Computed values

[r²SCAN+rVV10] Cd2Ge2PSb3 (C2) (remark: the crystal is unstable): reaction energy for release of solid Cd = -0.17 eV per Cd atom